DFT results

Formula	Space group	Case	Theory	Remark	Result
Ba<sub>6</sub>AsP<sub>3</sub>	R3, #146	-	r2SCAN+rVV10	-	mean Bader basin volume (Ba) 34.4 Å³; mean Bader basin volume (As) 55.8 Å³; mean Bader basin volume (P) 50.6 Å³
W<sub>2</sub>NaK<sub>3</sub>O<sub>8</sub>	C2/c, #15	-	r²SCAN	-	field gradient Vzz (Na) -0.69 ×10²¹ V/m²; field gradient's asymmetry (Na) 0.33; quadrupole coupling size (Na) 1.73 MHz; highest NQR line (Na) 0.880 MHz; field gradient Vzz (W) -13.0 ×10²¹ V/m²; field gradient's asymmetry (W) 0.99
Mg<sub>2</sub>BeSe<sub>2</sub>Te	P3m1, #156	-	r²SCAN	doubtful	mean electron mass 0.22 electron masses
Ti3NbB4	Pm	-	r²SCAN	-	electrons per atom (filled shells, Ti 3d) 2.8; band centre from the Fermi level (filled shells, Ti 3d) -1.81 eV; electrons per atom (filled shells, Nb 4d) 4.1; band centre from the Fermi level (filled shells, Nb 4d) -2.56 eV; electrons per atom (filled shells, B 2p) 2.6; band centre from the Fermi level (filled shells, B 2p) -3.52 eV
PtCs<sub>2</sub>Sb<sub>2</sub>	Cmcm, #63	-	r2SCAN+rVV10	-	electrons per atom (filled shells, Sb 5p) 3.8; band centre from the valence band top (filled shells, Sb 5p) -1.89 eV
trigonal Cu2KPSe4	P3121	-	r2SCAN+rVV10	-	volume 23 Å³ per atom
TeF4	P212121	-	HSE06	-	computed band gap 5.9 eV
Ag<sub>3</sub>Ru(NH<sub>3</sub>)<sub>6</sub>(CN)<sub>6</sub>·2H<sub>2</sub>O	P-1, #2	-	r2SCAN+rVV10	-	electron density of states mass 11 m_e; effective density of conduction states at 300 K 9.5e+20 per cm³; distance to the next conduction band of its spin 2.19 eV; distance to the conduction bottom of the other spin 2.23 eV; hole density of states mass 16 m_e; effective density of valence states at 300 K 1.6e+21 per cm³
tetragonal BiLaOS<sub>2</sub>	-	-	HSE06 + SOC	-	undoped carriers of each sign (600 K) 1.3e+17 per cm³; undoped carriers of each sign (900 K) 1.8e+18 per cm³
GaNi<sub>2</sub>La	Pmmn, #59	-	r²SCAN	-	nearest neighbours (Ni–Ga) 2.44 Å; nearest neighbours (La–Ni) 2.82 Å
AlV<sub>2</sub>Nb	Fm-3m, #225	-	r²SCAN	-	shear modulus 84.4 GPa; Young's modulus 212 GPa; Poisson ratio 0.25; density 5.94 g/cm³; hydrostatic bulk modulus 144 GPa; universal anisotropy index 0.68
CsKLiSb	R3m	-	PBEsol	-	lowest optical phonon at the zone centre (negative if imaginary) 59.58 cm⁻¹; mean lattice thermal conductivity at 300 K 0.667 W/(m K); lattice thermal conductivity across the c axis at 300 K 0.867 W/(m K); lattice thermal conductivity along the c axis at 300 K 0.265 W/(m K); mean lattice thermal conductivity at 300 K with a single isotope of each element 0.669 W/(m K)
Ga2Nb3S6	R32	-	r2SCAN+rVV10	-	field gradient Vzz (Ga) -3.23 ×10²¹ V/m²; field gradient's asymmetry (Ga) 0.00; quadrupole coupling size (Ga) 13.4 MHz; highest NQR line (Ga) 6.69 MHz; field gradient Vzz (S) 2.82 ×10²¹ V/m²; field gradient's asymmetry (S) 0.57
Pm-3m CoAl(100) on I-42d AgAlTe2(103), fit 2	-	-	r2SCAN+rVV10 with HSE06 band edges	this method failed a lab check: a barrier's change between two metals on one substrate	electron barrier 1.65 eV; hole barrier 0.317 eV
Zr<sub>8</sub>N<sub>9</sub>	P-31m, #162	spin-orbit: if heavy	isotropic Eliashberg theory in r2SCAN	-	superconducting temperature by isotropic Eliashberg theory 6.3 K
PaTl<sub>2</sub>I<sub>2</sub>Cl<sub>4</sub>	C2/m, #12	-	r2SCAN+rVV10 shifted to the HSE06 gap	-	refractive index at long wavelengths 1.89; electronic permittivity 3.59; refractive index at 589 nm 1.94; birefringence at long wavelengths 0.148; birefringence at 589 nm 0.168; Abbe number 29
AlGaO<sub>3</sub>	Pna2<sub>1</sub>, #33	-	r²SCAN	-	gap slope with pressure 37.9 meV/GPa; computed gap slope with log volume -7.93 eV; computed least direct gap slope with log volume -7.91 eV; hydrostatic bulk modulus 209 GPa
Al<sub>2</sub>Y<sub>6</sub>O	Fm-3m, #225	(311) surface plane	PBEsol	-	work function 3.2 eV
Zn<sub>2</sub>EuSi<sub>2</sub>	I4/mmm, #139	-	r²SCAN	-	energy of formation -0.4 eV per atom
GaPt<sub>2</sub>Ba	P6<sub>3</sub>/mmc, #194	-	r²SCAN	-	mean Bader basin volume (Ba) 27.7 Å³; mean Bader basin volume (Pt) 25.4 Å³; mean Bader basin volume (Ga) 16.6 Å³
Ga<sub>2</sub>CdBr<sub>6</sub>	C2/c, #15	-	r2SCAN+rVV10	-	field gradient Vzz (Cd) -10.4 ×10²¹ V/m²; field gradient's asymmetry (Cd) 0.32; field gradient Vzz (Ga) -10.5 ×10²¹ V/m²; field gradient's asymmetry (Ga) 0.52; quadrupole coupling size (Ga) 43.4 MHz; highest NQR line (Ga) 22.7 MHz
alpha-Al<sub>2</sub>O<sub>3</sub>	-	boron at the aluminum position (BAl)	r2SCAN with HSE06 band edges	-	zero phonon line (electron capture at charge +1) 6.22 eV; relaxation energy (electron capture at charge +1) 1.40 eV; mean phonon energy (electron capture at charge +1) 79 meV; lower bound on the Huang Rhys factor (electron capture at charge +1) 17.7; classical barrier to nonradiative capture (electron capture at charge +1) 4.15 eV; emission peak if radiative (electron capture at charge +1) 4.82 eV
SnNa<sub>2</sub>F<sub>6</sub>	P-31m, #162	-	HSE06+BSE	-	binding energy of the lowest direct exciton 2.855 eV; energy of the lowest bright exciton 5.357 eV; refractive index at 589 nm with excitons 1.473
BaKPS<sub>4</sub>	Pnma, #62	-	r2SCAN+rVV10	-	energy above hull 0.0 meV/atom; cohesive energy 4.12 eV/atom; density 2.91 g/cm³